| Compound | Space group | Theory | Remark | Result |
|---|---|---|---|---|
| Ga2AlAsSb2 | Imm2 | SevenNet-0 (machine-learned potential) | - | cell volume (Z = 2) 333.0 Å³ |
| Sc2CdO4 | Fd-3m, cubic | r2SCAN+rVV10 | - | cell volume 722.4 Å³; number of atoms in the cell 56 |
| NiKCs2F6 | Fm-3m, cubic | DFT (r2SCAN) | doubtful: the run may have ended in a false, metastable or unconverged electronic or spin state | cell volume 720.3 Å³; number of atoms in the cell 40 |
| PdSc2 | Fd-3m, cubic | DFT (r2SCAN) | - | cell volume (Z = 32) 1929 Å³ |
| BiPS2I2 | Pm, monoclinic | r2SCAN+D3(BJ) | - | cell volume (Z = 1) 189.7 Å³ |
| ScFe2I8 | C2/m, monoclinic | r2SCAN+U+rVV10 | - | cell volume 1694 Å³; number of atoms in the cell 44 |
| AuRuBa4 | C2/m, monoclinic | DFT (r2SCAN) | - | cell volume 534.1 Å³; number of atoms in the cell 12 |
| Sn3In | I4/mmm, tetragonal | PBE+D3(BJ) | - | cell volume 218.2 Å³; number of atoms in the cell 8 |
| Sc3Mg2Pt3 | P63/mcm | DFT (r2SCAN) | - | cell volume 302.6 Å³; number of atoms in the cell 16; volume per atom 18.91 Å³ |
| ordered Cs1.5Rb0.5PdTeSe | P1, triclinic | PET-OMAD-S+D3(BJ) (machine-learned potential) | - | cell volume 313.0 Å³; number of atoms in the cell 10; volume per atom 31.30 Å³ |
| Sr4As2O | I4/mmm | MACE-MPA-0+D3(BJ) (machine-learned potential) | - | cell volume 377.5 Å³; number of formula units Z 2 |
| Hf2NaN3 | P-3m1, trigonal | DFT (r2SCAN) | - | cell volume (Z = 1) 74.89 Å³ |